DFT results

Sr$_9$Te$_2$Se in C2/m was studied in AM05 (remark: doubtful: it includes the strain energy of another functional's geometry), where its energy of formation equals -0.79 eV per atom.
Within r²SCAN+rVV10 with HSE06 band edges, tetragonal LaOBr(001) with an α-CaF$_2$(110) overlayer is found to have a valence offset (film less substrate) of -1.31 eV and a conduction offset (film less substrate) of 3.16 eV.
The Au vacancy (VAu) in AuRbSe in Cmcm was studied in r²SCAN+rVV10 with HSE06 band edges, where its unpaired electrons (charge +1) equals 0.00, its unpaired electrons (charge 0) equals 1 and its unpaired electrons (charge -1) equals 0.00.
Within DFT (r2SCAN), IrRu$_7$O$_{16}$ in Immm is found to have a bulk over shear modulus of 2.45, a longitudinal sound speed of 7.33 km/s, a transverse sound speed of 3.77 km/s, a mean sound speed of 4.22 km/s, a Debye temperature of 574 K and a minimum lattice thermal conductivity of 1.7 W/(m K).
Within Stillinger-Weber (force field), Cd$_4$S$_3$Te in R3m is found to have a lowest optical phonon at the zone centre (negative if imaginary) of 49.63 cm⁻¹.
Au$_3$Sr$_2$ in Immm was studied in DFT (r2SCAN) (remark: metallic, and in good metals electrons carry most of the heat), where its bulk over shear modulus equals 2.81, its longitudinal sound speed equals 2.90 km/s, its transverse sound speed equals 1.42 km/s, its mean sound speed equals 1.60 km/s, its Debye temperature equals 160 K and its minimum lattice thermal conductivity equals 0.36 W/(m K).
The Se vacancy (VSe) in ScAgBaTe$_2$Se in Cmcm (in the growth that favours it most) was studied in r²SCAN+rVV10 with HSE06 band edges (remark: further charges may be stable; By its imaginary polar vibration the perfect crystal would distort at 0 K, and these numbers are for the undistorted form), where its formation energy with Fermi level in mid gap equals 1.14 eV.
Within DFT (r2SCAN), In$_3$Sr$_2$ in Cmce is found to have a plasma frequency of 3.23 eV, a rms Fermi velocity of 4.99 ×10⁵ m/s, a resistivity times mean free path of 27.0 ×10⁻¹⁶ Ω m², a lowest plasma frequency of 2.12 eV, a highest plasma frequency of 4.20 eV and a resistivity times mean free path along best axis of 19.2 ×10⁻¹⁶ Ω m².
Within r²SCAN+rVV10, plumboselite (Pb3O2(SeO3)) in Cmc21 (remark: without LO-TO splitting) is found to have a top optical phonon of 789 cm⁻¹.
Al$_2$Au$_2$Pr in P4/nmm was studied in DFT (r2SCAN), where its electrons per atom (filled shells, Pr 5d) equals 2.2, its band centre from the Fermi level (filled shells, Pr 5d) equals -2.19 eV, its electrons per atom (filled shells, Au 5d) equals 9.6, its band centre from the Fermi level (filled shells, Au 5d) equals -5.42 eV, its electrons per atom (filled shells, Al 3p) equals 2.4 and its band centre from the Fermi level (filled shells, Al 3p) equals -3.09 eV.
Within DFT (r2SCAN), Au$_3$PdSr$_2$Ge$_4$ in P-4m2 is found to have a wavelength (dip in reflectance) of 410 nm and a reflectance (dip in reflectance) of 37 %.
C replacing N ($\mathrm{C_{N}}$) in VBa$_2$N$_3$ in Cmce (site 8e at 0.25 0.28 0.25) was studied in r²SCAN with HSE06 band edges (remark: further charges may be stable), where its emission width at 300 K (electron capture at charge 0) equals 0.41 eV.
Within r²SCAN+rVV10, Ga$_4$Au$_4$K in P4$_2$/nmc is found to have an energy of formation of -0.27 eV per atom.
MnIn2CrO6 in P1 was studied in r²SCAN+U, where its spontaneous polarisation equals 77.1 μC/cm² and its switching barrier upper bound equals 65.1 meV/atom.
A randomly substituted solid solution of MoTe$_{1.767}$Se$_{0.233}$ in P6$_3$/mmc was studied in hybrid DFT (HSE06), where its gaps to the conduction edge at other points (K) equals 1.38 eV.
Within strained cells' levels (r²SCAN, without spin-orbit coupling), MgCd3Sb8 in C222 (temperature: 300, bands: hse06, carriers: holes, doping: 19) is found to have a holes' deformation potential of 1.0 eV.